First-principles data

Tl3La2DySe6 (C2/m)
functional: r²SCAN+rVV10 shifted to the HSE06 gap
b-axis refractive index at 589 nm: 2.91
refractive index along the a axis at 589 nm: 2.91
n(589 nm, E ⊥ ab): 2.96

Mn2BaAs2 (I4/mmm)
functional: r²SCAN shifted to the HSE06 gap
index of refraction at 589 nm for light polarized perpendicular to the c-axis: 3.63
refractive index nc at 589 nm: 4.13

CaBa2Sb2 (Ibam)
functional: r²SCAN+rVV10 shifted to the HSE06 gap
refractive index along the a axis at 589 nm: 3.69
b-axis refractive index at 589 nm: 3.27
refractive index nc at 589 nm: 3.41

MoW3S8 (P-6m2)
functional: r²SCAN+rVV10 shifted to the HSE06 gap
index of refraction at 589 nm for light polarized perpendicular to the c-axis: 4.45
refractive index nc at 589 nm: 3.03

SrNa2AsH (P4/mmm)
functional: r²SCAN shifted to the HSE06 gap
index of refraction at 589 nm for light polarized perpendicular to the c-axis: 3.40
refractive index nc at 589 nm: 2.93

C12H9N3O2S (P-1)
functional: r²SCAN+rVV10 shifted to the HSE06 gap
index of refraction at 21° to the a-axis for a wavelength of 589 nm: 1.71
refractive index n for 589 nm light polarised at 38° to the c axis: 1.93
refractive index n for 589 nm light polarised at 53° to the c axis: 2.14

Fe3Li5O2F10 (P1)
functional: r²SCAN+U shifted to the HSE06 gap
refractive index at 589 nm for light polarized at 32° to b: 1.61
refractive index n for 589 nm light polarised at 11° to the c axis: 1.62
index of refraction at 13° to the a-axis for a wavelength of 589 nm: 1.75

K5AuO2I2 (Pbam)
functional: r²SCAN+rVV10 shifted to the HSE06 gap
refractive index along the a axis at 589 nm: 1.88
b-axis refractive index at 589 nm: 1.89
refractive index nc at 589 nm: 1.84

Ca7Ge2NbN9 (P2_1/m)
functional: r²SCAN shifted to the HSE06 gap
refractive index n for 589 nm light polarised at 27° to the c axis: 2.36
index of refraction at 24° to the a-axis for a wavelength of 589 nm: 2.43
b-axis refractive index at 589 nm: 2.45

MnZnCaF6 (P-31c)
functional: r²SCAN+U shifted to the HSE06 gap
index of refraction at 589 nm for light polarized perpendicular to the c-axis: 1.51
refractive index nc at 589 nm: 1.48

VZnNaO4 (I-4)
functional: r²SCAN shifted to the HSE06 gap
index of refraction at 589 nm for light polarized perpendicular to the c-axis: 1.83
refractive index nc at 589 nm: 1.84

CaSeO4 (Cmce)
functional: r²SCAN shifted to the HSE06 gap
refractive index along the a axis at 589 nm: 1.70
b-axis refractive index at 589 nm: 1.70
refractive index nc at 589 nm: 1.77

Tl4Dy3TmS8 (R-3m)
functional: r²SCAN+rVV10 shifted to the HSE06 gap
index of refraction at 589 nm for light polarized perpendicular to the c-axis: 2.73
refractive index nc at 589 nm: 2.83

C8H12Br2O4 (P2_1/c)
functional: r²SCAN+rVV10 shifted to the HSE06 gap
index of refraction at 34° to the a-axis for a wavelength of 589 nm: 1.62
refractive index n for 589 nm light polarised at 35° to the c axis: 1.65
b-axis refractive index at 589 nm: 1.73

SrAs (P-62m)
functional: r²SCAN+rVV10 shifted to the HSE06 gap
index of refraction at 589 nm for light polarized perpendicular to the c-axis: 2.79
refractive index nc at 589 nm: 4.10

KTaS5 (P21/c)
functional: r²SCAN shifted to the HSE06 gap
refractive index along a* (λ = 589 nm): 2.52
refractive index nc at 589 nm: 2.72
b-axis refractive index at 589 nm: 2.93